DFT results

RbNaCdS2 (rubidium sodium cadmium sulfide) in #119; PBEsol; ΔH_f: -0.9 eV/atom
RbYS4 in P4/nbm; r2SCAN+rVV10; ΔH_f: -1.5 eV/atom
Cu5Al4 in I4/mmm; r2SCAN; ΔH_f: -0.2 eV/atom
ThV4O12 (thorium vanadium oxide) in #60; r2SCAN; ΔH_f: -2.8 eV/atom
intermetallic VPtPdCu in #216; r2SCAN; ΔH_f: -0.2 eV/atom
CsTlSiTeSe2 in #12; r2SCAN+rVV10; ΔH_f: -0.8 eV/atom
AgInAt4 in #82; r2SCAN+D4 (remark: doubtful: it includes the strain energy of another functional's geometry); ΔH_f: -0.6 eV/atom
CuZn3Ni36O40 (copper zinc nickel oxide) in #2; r2SCANh; ΔH_f: -1.5 eV/atom